First-principles data

formula; space group; functional; conventional cell volume (hexagonal axes, Z = 3) [Å³]
NaZrS2; R-3m; PET-OMat-S (machine-learned potential); 240.9